DFT results

When LaPdCuP2 (I-4m2) is calculated with DFT-r2SCAN, the L* (CIELAB colour) is 74, the a* is -2, the yellowness (b*) is -1 and the chroma in the CIE L*a*b* colour space is 3.
We ran DFT-r2SCAN on triclinic Ir1 P4 Si4 (P1) and found that its L* (CIELAB colour) is 60, its a* is -1, its yellowness (b*) is -14 and its chroma in the CIE L*a*b* colour space is 15.
When Nb9Ni4Si (I4/mcm) is calculated with DFT-r2SCAN, the L* (CIELAB colour) is 83, the a* is 1, the yellowness (b*) is 1 and the chroma in the CIE L*a*b* colour space is 2.
When L21 Co$_{2}$MnGe is calculated with DFT-r2SCAN, the L* (CIELAB colour) is 72, the yellowness (b*) is -9 and the chroma in the CIE L*a*b* colour space is 9.
We ran DFT-r2SCAN on monoclinic ordered Mg$_{0.7}$Zn$_{0.3}$ (C2/m) and found that its L* (CIELAB colour) is 94, its a* is 0.00, its yellowness (b*) is 0.00 and its chroma in the CIE L*a*b* colour space is 0.00.
We ran DFT-r2SCAN on trigonal In6 Mg1 Ni1 Sr2 (P$\bar{3}$m1) and found that its L* (CIELAB colour) is 80, its a* is 0.00, its yellowness (b*) is -3 and its chroma in the CIE L*a*b* colour space is 3.
When PtAsO4 (I41md) is calculated with DFT-r2SCAN, the L* (CIELAB colour) is 65, the a* is -2, the yellowness (b*) is 23 and the chroma in the CIE L*a*b* colour space is 23.
We ran DFT-r2SCAN on epsilon-ZrH2 (I4/mmm) and found that its L* (CIELAB colour) is 77, its a* is 0.00, its yellowness (b*) is 5 and its chroma in the CIE L*a*b* colour space is 5.